DFT results

According to r²SCAN + spin-orbit coupling, tetragonal gold(I) iodide [P42/ncm, no. 138] has a undoped Seebeck coefficient with scattering by density of states (900 K) of 615 μV/K.
At the r²SCAN + spin-orbit coupling level, Hg4SeS3 [Pmn21] (remark: The undoped crystal's own electrons and holes change the coefficient by 10 μV/K or more up to 10¹⁹ per cm³ at 300 K, up to 10²⁰ at 600 K and up to 10²⁰ at 900 K, and the second set's often at heavier doping and lower temperature too. Those values, of which some even have their sign reversed, hang on the overlap, and on giving electrons and holes the same relaxation time. r2SCAN can close a real gap) shows a undoped Seebeck coefficient with scattering by density of states (300 K) of -42 μV/K, a undoped Seebeck coefficient with scattering by density of states (600 K) of -34 μV/K and a undoped Seebeck coefficient with scattering by density of states (900 K) of -32 μV/K.